Crystal; Space group; Method; Remark; Result
rhombohedral Pb₂PoS; R-3m; r2SCAN+rVV10; -; decomposition energy (negative if stable) 75 meV per atom
trigonal Ba₃Ni₁₇Ga₁₀; P-3m1; r2SCAN; -; "decomposition energy (negative if stable) 48 meV per atom; DOS at the Fermi level 0.63 per eV per atom"
rhombohedral Pt₃Te₂; R32; r2SCAN; with spin-orbit coupling; decomposition energy (negative if stable) 77 meV per atom
triclinic BeInAl₂AsSe₄; P1; r2SCAN+rVV10; -; decomposition energy (negative if stable) 31 meV per atom